| Crystal | Symmetry | System | Method | Remark | Result |
|---|---|---|---|---|---|
| PtAu2Ga2Sn2 | C2/m | 119Sn Mössbauer spectrum | r²SCAN | - | chemical isomer shift of tin relative to SnO<sub>2</sub> or CaSnO<sub>3</sub> 2.26 mm/s; quadrupole splitting ΔE<sub>Q</sub> of Sn -1.50 mm/s; electric field gradient (EFG) V<sub>zz</sub> at tin nuclei 17.9 ×10²¹ V/m²; EFG asymmetry (Sn) 0.24 |
| tetragonal AsGe<sub>3</sub>La<sub>2</sub>Rh<sub>4</sub> | P-4m2, tetragonal | - | r²SCAN | - | La 5d orbital occupancy per atom 2.1; barycentre of the filled part of the La 5d band referenced to the Fermi energy -2.79 eV; La 4f orbital occupancy per atom 0.2; barycentre of the filled part of the La 4f band referenced to the Fermi energy -1.93 eV; Rh 4d orbital occupancy per atom 8.3; barycentre of the filled part of the Rh 4d band referenced to the Fermi energy -2.84 eV |
| tetragonal AgMg<sub>14</sub>Sc | P4/mmm, tetragonal | - | r²SCAN | - | electric field gradient (EFG) V<sub>zz</sub> at scandium nuclei 0.23 ×10²¹ V/m²; EFG asymmetry (Sc) 0.00; Sc quadrupolar coupling magnitude 1.20 MHz; highest Sc NQR frequency 0.257 MHz; electric field gradient (EFG) V<sub>zz</sub> at silver nuclei -2.23 ×10²¹ V/m²; EFG asymmetry (Ag) 0.00 |
| La2CoRuAl6 | Fm-3m | - | r²SCAN | - | formation energy from the elements -0.48 eV/atom |
| tetragonal AlCo<sub>4</sub>Ti<sub>3</sub> | P4/mmm, tetragonal | - | PBEsol | - | net spin moment 0.29 μ_B/atom |
| ScTiIn | Cmcm | - | r²SCAN | - | relative change in magnetic moment per unit volumetric strain, (dM/M)/(dV/V) 1.23; bulk modulus (K) 80.2 GPa |
| tetragonal SeTe<sub>5</sub>Zn<sub>6</sub> | P-4m2, tetragonal | - | PET-OMat-S (machine-learned potential) | - | B<sub>0</sub> 44 GPa |
| C7H13ClOPdS | P-1 | - | r²SCAN+rVV10 | - | stiffness coefficient c<sub>44</sub> 9.8 GPa; stiffness coefficient c<sub>55</sub> 8.1 GPa; stiffness coefficient c<sub>66</sub> 6.3 GPa; stiffness coefficient c<sub>14</sub> 1.9 GPa; stiffness coefficient c<sub>15</sub> -0.4 GPa; stiffness coefficient c<sub>16</sub> 0.5 GPa |
| triclinic Ag<sub>2</sub>C<sub>2</sub>O<sub>6</sub>Rb | P-1, triclinic | - | r²SCAN | - | 450 nm reflectance 6 %; 550 nm reflectance 5 %; 633 nm reflectance 6 %; 650 nm reflectance 6 % |
| rhombohedral CuRb<sub>3</sub>Te<sub>2</sub> | R-3c, rhombohedral | - | HSE06 with spin-orbit coupling | - | n-side electron DOS mass 0.34 m₀; theoretical E<sub>g</sub>^dir − E<sub>g</sub> 0.04 eV |
| orthorhombic Ge<sub>2</sub>NiP<sub>3</sub> | Imm2, orthorhombic | - | r²SCAN | - | ε<sub>2</sub>^inter(3 eV) 17; ε<sub>2</sub>^inter(5 eV) 11 |
| La4GeAs2Se | P2/m | - | r²SCAN+rVV10 | - | free-carrier plasma energy without interband screening 1.53 eV; lowest principal unscreened plasma frequency 1.31 eV; lowest plasmon energy 10.77 eV; solar absorptance α<sub>s</sub> (opaque) 65 %; daylight transmission at 10 nm thickness 50 %; width of the energy range where the principal components of Re ε differ in sign 0.00 eV |
| rhombohedral Ca<sub>2</sub>O<sub>6</sub>SnZr | R3, rhombohedral | - | r²SCAN | - | modulus of rigidity 81.3 GPa; E 209 GPa; Poisson's ratio 0.28; mass density 4.95 g/cm³; bulk modulus (K) 156 GPa; universal anisotropy index A^U 0.15 |
| tetragonal Au<sub>8</sub>Pt | I4/mmm, tetragonal | - | PBEsol | without LO-TO splitting | maximum zone-center phonon frequency (no LO-TO splitting) 140 cm-1 |
| orthorhombic PtRb<sub>2</sub>STe | Imm2, orthorhombic | - | r²SCAN+rVV10 shifted to the HSE06 gap | - | n<sub>a</sub>(589 nm) 3.07; n (E ∥ b, λ = 589 nm) 2.12; n<sub>c</sub>(589 nm) 2.59 |
| SrSeS2 | C2/c | - | r²SCAN+rVV10 | has imaginary modes | most negative phonon frequency -35 cm-1; max. phonon frequency 383 cm-1 |
| tetragonal CGeSi<sub>6</sub> | P-42m, tetragonal | - | LDA | - | formation energy from the elements 0.19 eV/atom |
| monoclinic B<sub>8</sub>Cu<sub>16</sub>Ga<sub>6</sub>S<sub>32</sub>ZnZr | C2, monoclinic | - | r²SCANh | - | theoretical band-gap energy 1.66 eV |
| orthorhombic ordered InAs<sub>0.25</sub>P<sub>0.75</sub> | Amm2, orthorhombic | mobile holes (h⁺) | HSE06+SOC | - | (PF/τ)_max (300 K, abs(S) ≥ 100 μV/K) 8.0 ×10¹⁰ W/(m K² s) |
| 2H-tungsten(IV) sulfide | - | O<sub>S</sub>-V<sub>S</sub> associate | HSE06 | - | (0/−) thermodynamic transition level above the valence band edge 1.08 eV; (0/−) thermodynamic transition level below the conduction band edge 0.43 eV |
| monoclinic C<sub>2</sub>H<sub>6</sub>O<sub>6</sub> | P2<sub>1</sub>/c, monoclinic | at 6 GPa | LDA | - | electron effective mass 4.33 m₀ |
| Ba2CaZn3F12 | R-3m | - | r²SCAN | - | electron DOS effective mass 0.52 m₀; CB effective density of states at 300 K 9.3e+18 cm⁻³; E<sub>CB2</sub> − E<sub>CB1</sub> 1.45 eV; hole effective mass m<sub>h</sub>* 1.9 m₀; m<sub>dh</sub>* 4.4 m₀; VB effective density of states at 300 K 2.3e+20 cm⁻³ |
| monoclinic AgF<sub>5</sub>Si | C2/c, monoclinic | - | r²SCAN | - | stiffness coefficient c<sub>46</sub> 1.8 GPa |
| wurtzite gallium mononitride | P6<sub>3</sub>mc, hexagonal | Zr<sub>i</sub> diffusion, q = +4 | r²SCAN | In r2SCAN a form with the displaced host atom further from the guest, or the host further rearranged, lies up to 0.2 eV below the lowest compact form | migration barrier in the (0 0 1) plane 1.36 eV; upper bound for the barrier height of long-range 3-D migration 2.09 eV |
| monoclinic As<sub>2</sub>PtSe<sub>3</sub>Y<sub>6</sub> | C2/m, monoclinic | - | r²SCAN | - | B<sub>0</sub> 76 GPa |
| SrCaSb | I4/mmm | at 300 K | r²SCAN+rVV10 | - | cubic-to-harmonic force ratio in percent at classical thermal displacements 17; percentage contribution of four-phonon processes to the scattering of heat-carrying phonons 11; percentage of κ<sub>lat</sub> carried by phonon coherences 3 |
| LaTa2Si2 | I4/mmm | - | r²SCAN | - | electronic DOS in a window of about ±0.2 eV centered on the Fermi energy 0.326 states/eV per atom |
| orthorhombic CaInRh | Pnma, orthorhombic | - | r²SCAN | - | (1/ρ)(dρ/dT) at 300 K 0.35 % per K; resistivity ρ at T = 77 K 3.6 μΩ-cm; ρ<sub>wire</sub> (8 nm, 300 K, best of three axes) 26 μΩ-cm; current-weighted average electron MFP ⟨ℓ⟩ at 300 K 9.1 nm; Drude scattering time τ at 300 K 14 fs; Wiedemann–Franz electronic thermal conductivity at 300 K 40 W/m-K |
| orthorhombic AlAu<sub>2</sub>Zn<sub>2</sub> | Pmmn, orthorhombic | - | r²SCAN | - | Au 5d partial density of states at the Fermi level per eV per Au atom 0.068; Zn 3d partial density of states at the Fermi level per eV per Zn atom 0.008; Al 3p partial density of states at the Fermi level per eV per Al atom 0.45 |
| monoclinic GeLiO<sub>5</sub>Ta | C2/c, monoclinic | - | MACE-MPA-0 (machine-learned potential) | - | formation energy from the elements -2.46 eV/atom |
| orthorhombic Ag<sub>4</sub>InZn<sub>8</sub> | Pmm2, orthorhombic | - | r²SCAN | - | Drude plasma energy ħΩ_p 6.69 eV; square root of the mean-square Fermi velocity 10.8 ×10⁵ m/s; λ × ρ<sub>0</sub> 12.5 ×10⁻¹⁶ Ω m²; smallest intraband plasma frequency 5.52 eV; largest principal plasma frequency 7.44 eV; resistivity–mean free path product along the best axis 10.4 ×10⁻¹⁶ Ω m² |
| cubic Al<sub>2</sub>PtRu | Fm-3m, cubic | - | r²SCAN | - | B<sub>0</sub> 222 GPa |